Computed values

compound & symmetry & functional & result \\
\hline
IrNiMg & Cmcm, No. 63 & r²SCAN & unit-cell volume (24 atoms) 344.4 Å³ \\
HgBe4Te5 & P21 & HSEsol & unit-cell volume 476.8 Å³; number of atoms in the cell 20 \\